First-principles data

With r²SCAN+rVV10, we obtain for SiTe [Cmc21] a calculated dE_g^dir/d ln V of -1.83 eV and a bulk modulus of 23.1 GPa.